First-principles data

| crystal | theory | valence band step from CuAlS2 to AgGaS2 [eV] | conduction band step from CuAlS2 to AgGaS2 [eV] |
|---|---|---|---|
| CuAlS2(101) covered by AgGaS2(110) | r²SCAN+rVV10 with HSE06 band edges | -0.625 | -1.49 |